Computed values

Calculations on CsThHf4Zr4N10 (space group P-3m1) with r2SCAN meta-GGA yield a total magnetic moment per formula unit of 0.00 μB. Calculations on TiHf2O5 (space group Amm2) with r²SCAN+U (remark: the magnetic order is undecided) yield a total magnetic moment per formula unit of 0.87 μB.